Simulation summary

Compound; Space group; Theory; Result
Rb3CoO2; Pnma, #62; r2SCAN meta-GGA; "b-axis hole effective mass 34 m0; m_h* (∥ c) 45 m0"
CuInHfTe2Se; Cmcm, #63; r²SCAN+rVV10; "b-axis hole effective mass 0.14 m0; m_h* (∥ c) 0.23 m0; m_h* along a 0.34 m0"
Tm2Te4SO14; P-1, #2; r2SCAN meta-GGA; "effective mass of holes at an angle of 20° to [1−11] 3.7 m0; effective mass of holes at an angle of 24° to [11−1] 6.2 m0; effective mass of holes at an angle of 18° to [011] 12 m0"
C7H3Cl2N; C2/m; r²SCAN+rVV10; "m_h* (∥ c) 3.2 m0; b-axis hole effective mass 20 m0"
TlPb2Cl5; P21/c, #14; r²SCAN+rVV10; "effective mass of holes at an angle of 7° to [101] 1.4 m0; effective mass of holes at an angle of 11° to [10−1] 1.6 m0; b-axis hole effective mass 2.2 m0"
Cs4ReO5; I4, #79; r²SCAN+rVV10; "valence-band hole effective mass within the ab plane 5.3 m0; m_h* (∥ c) 24 m0"
Sr2ZnBiAs; Cmc21, #36; r²SCAN+rVV10; "m_h* along a 0.076 m0; b-axis hole effective mass 0.55 m0; m_h* (∥ c) 0.60 m0"
α-NaFeO2-type potassium bismuth disulfide; -; r²SCAN+rVV10; "valence-band hole effective mass within the ab plane 1.2 m0; m_h* (∥ c) 16 m0"